DFT results

Compound  Space group  Method  Result
trigonal PuScBaO6  P-31c  r²SCAN+U  Sc quadrupolar coupling magnitude 7.93 MHz; highest Sc NQR frequency 1.70 MHz; EFG tensor eigenvalue V_zz for O 4.80 ×10²¹ V/m²; (V_xx − V_yy)/V_zz at the O site 0.02; O quadrupolar coupling magnitude 2.97 MHz; highest O NQR frequency 0.891 MHz
RbGeON  Pca21  r²SCAN  Ge quadrupolar coupling magnitude 30.4 MHz; highest Ge NQR frequency 5.00 MHz; EFG tensor eigenvalue V_zz for O 9.90 ×10²¹ V/m²; (V_xx − V_yy)/V_zz at the O site 0.14; O quadrupolar coupling magnitude 6.13 MHz; highest O NQR frequency 1.83 MHz
hexagonal Zn4AuNb  P6/mmm  r²SCAN  Zn quadrupolar coupling magnitude 17.7 MHz; highest Zn NQR frequency 5.32 MHz
tetragonal InNi6Cr  P4/mmm  r²SCAN  In quadrupolar coupling magnitude 20.9 MHz; highest In NQR frequency 3.48 MHz
monoclinic VZrO4  C2/m  r²SCAN+U  V quadrupolar coupling magnitude 6.97 MHz; highest V NQR frequency 1.45 MHz
CuTa2O6  P-1  r²SCAN+U  Ta quadrupolar coupling magnitude 1704 MHz; highest Ta NQR frequency 340 MHz
SrCuSn2Se4  Cmcm  r²SCAN+rVV10  Cu quadrupolar coupling magnitude 12.0 MHz; highest Cu NQR frequency 6.34 MHz; EFG tensor eigenvalue V_zz for Sn -2.16 ×10²¹ V/m²; (V_xx − V_yy)/V_zz at the Sn site 0.76
Na5Co2S4Br  I4mm  r²SCAN  S quadrupolar coupling magnitude 5.36 MHz; highest S NQR frequency 2.81 MHz; EFG tensor eigenvalue V_zz for Br -1.50 ×10²¹ V/m²; (V_xx − V_yy)/V_zz at the Br site 0.00; Br quadrupolar coupling magnitude 11.2 MHz; highest Br NQR frequency 5.58 MHz
monoclinic Ta2Ba2S7  C2/m  r²SCAN+rVV10  Ta quadrupolar coupling magnitude 952 MHz; highest Ta NQR frequency 200 MHz
tetragonal SnTiHf  P4/nmm  r²SCAN  Ti quadrupolar coupling magnitude 2.55 MHz; highest Ti NQR frequency 0.529 MHz; EFG tensor eigenvalue V_zz for Sn -1.94 ×10²¹ V/m²; (V_xx − V_yy)/V_zz at the Sn site 0.19
hexagonal Al3PdLa2  P63/mmc  r²SCAN  Pd quadrupolar coupling magnitude 14.5 MHz; highest Pd NQR frequency 4.34 MHz; EFG tensor eigenvalue V_zz for Al 1.53 ×10²¹ V/m²; (V_xx − V_yy)/V_zz at the Al site 0.56; Al quadrupolar coupling magnitude 5.43 MHz; highest Al NQR frequency 1.54 MHz
trigonal ZrAgNaCl6  P-31c  r²SCAN+rVV10  Cl quadrupolar coupling magnitude 11.3 MHz; highest Cl NQR frequency 6.18 MHz
tetragonal Sn2InCa2  P4/mbm  r²SCAN  In quadrupolar coupling magnitude 49.3 MHz; highest In NQR frequency 8.21 MHz; EFG tensor eigenvalue V_zz for Sn -23.8 ×10²¹ V/m²; (V_xx − V_yy)/V_zz at the Sn site 0.10
rhombohedral gold oxychloride  R-3  r²SCAN  Cl quadrupolar coupling magnitude 60.7 MHz; highest Cl NQR frequency 30.4 MHz
monoclinic CuC4ONH7Cl  C2/m  r²SCAN+rVV10  Cu quadrupolar coupling magnitude 20.5 MHz; highest Cu NQR frequency 10.4 MHz; EFG tensor eigenvalue V_zz for O -3.36 ×10²¹ V/m²; (V_xx − V_yy)/V_zz at the O site 0.28; O quadrupolar coupling magnitude 2.08 MHz; highest O NQR frequency 0.614 MHz
KSrBO3  P63/mmc  r²SCAN  Sr quadrupolar coupling magnitude 35.5 MHz; highest Sr NQR frequency 5.92 MHz; EFG tensor eigenvalue V_zz for B 2.71 ×10²¹ V/m²; (V_xx − V_yy)/V_zz at the B site 0.00; B quadrupolar coupling magnitude 2.66 MHz; highest B NQR frequency 1.33 MHz
trigonal KNiAu3C6N6  P312  r²SCAN  Ni quadrupolar coupling magnitude 2.34 MHz; highest Ni NQR frequency 1.17 MHz; (V_xx − V_yy)/V_zz at the C site 0.04; EFG tensor eigenvalue V_zz for N -6.14 ×10²¹ V/m²; (V_xx − V_yy)/V_zz at the N site 0.06
TlAg2CaCl8  P2/m  r²SCAN+rVV10  Ca quadrupolar coupling magnitude 0.689 MHz; highest Ca NQR frequency 0.133 MHz
tetragonal Ga4Zn  P4/mmm  r²SCAN  Ga quadrupolar coupling magnitude 8.91 MHz; highest Ga NQR frequency 4.46 MHz
Sr2MnMoO6  I4/m  r²SCAN+U  Mn quadrupolar coupling magnitude 13.4 MHz; highest Mn NQR frequency 3.56 MHz; EFG tensor eigenvalue V_zz for Mo -0.92 ×10²¹ V/m²; (V_xx − V_yy)/V_zz at the Mo site 0.49; Mo quadrupolar coupling magnitude 0.487 MHz; highest Mo NQR frequency 0.140 MHz
hexagonal GdCsO2  P63/mmc  r²SCAN  Gd quadrupolar coupling magnitude 649 MHz; highest Gd NQR frequency 325 MHz; EFG tensor eigenvalue V_zz for O 0.23 ×10²¹ V/m²; (V_xx − V_yy)/V_zz at the O site 0.05; O quadrupolar coupling magnitude 0.144 MHz; highest O NQR frequency 0.043 MHz
monoclinic Sc6SbAs2Se3  C2/m  r²SCAN  As quadrupolar coupling magnitude 3.69 MHz; highest As NQR frequency 1.97 MHz
TlCdO(AsO4)  C2/c  r²SCAN  As quadrupolar coupling magnitude 21.0 MHz; highest As NQR frequency 11.0 MHz
rhombohedral MnSrRb2I6  R-3  r²SCAN+U+rVV10  Sr quadrupolar coupling magnitude 11.4 MHz; highest Sr NQR frequency 1.90 MHz; EFG tensor eigenvalue V_zz for Mn 0.32 ×10²¹ V/m²; (V_xx − V_yy)/V_zz at the Mn site 0.00; Mn quadrupolar coupling magnitude 2.56 MHz; highest Mn NQR frequency 0.767 MHz